Simulation summary

| compound | symmetry | functional | result |
|---|---|---|---|
| Ga1 Mg4 Pb1 | P4/mmm, No. 123 | MACE-MPA-0 (machine-learned potential) | unit cell volume 150.2 Å³; number of formula units Z 1; volume per atom 25.03 Å³ |
| Al2 Nb1 | P6/mmm, No. 191 | SCAN | unit cell volume 48.33 Å³; number of formula units Z 1; volume per atom 16.11 Å³ |
| B4 Sc1 Ti1 | Immm, No. 71 | HSE06 | unit cell volume 109.5 Å³; number of atoms in the cell 12 |
| alpha-ZrSi | Pnma | optB88-vdW | unit cell volume (8 atoms) 142.6 Å³ |